DFT results

compound	space group	case	method	remark	result
Tl3NpSn2S6	C2/m	-	r2SCAN+rVV10	-	Tl 6s electron count per atom (filled states) 1.9; occupied Tl 6s band center relative to the Fermi level -4.76 eV; Tl 6p electron count per atom (filled states) 0.9; Np 6d electron count per atom (filled states) 2.4; Np 5f electron count per atom (filled states) 3.9; occupied Np 5f band center relative to the Fermi level -1.18 eV
tetradymite-type Bi2SeTe2	R-3m	H at an interstitial site (H_i)	the study of a defect in DD-RSH-CAM (with r2SCAN+rVV10's lattice and size correction)	-	ΔE_form(H_i, q = +1, EF = E_VBM) from DD-RSH-CAM with a H2(g) reservoir 1.13 eV
rhombohedral Ge2SSe	R3m	-	r2SCAN + spin-orbit coupling	The undoped crystal's own electrons and holes change the coefficient by 10 μV/K or more up to 10¹⁹ per cm³ at 600 K and up to 10²⁰ at 900 K, and the second set's often at heavier doping and lower temperature too. Those values, of which some even have their sign reversed, hang on the gap, and on giving electrons and holes the same relaxation time. r2SCAN usually makes a gap too narrow. HSE06 gives these bands a gap of 0.64 eV	Seebeck coefficient S of the undoped material at 600 K -92 μV/K; Seebeck coefficient S of the undoped material at 900 K -76 μV/K
orthorhombic Ta2S (tantalum sulfide)	Pbcm	-	r²SCAN	-	root-mean-square displacement of Ta along one axis at 298 K 0.060 Å; root-mean-square displacement of S along one axis at 298 K 0.071 Å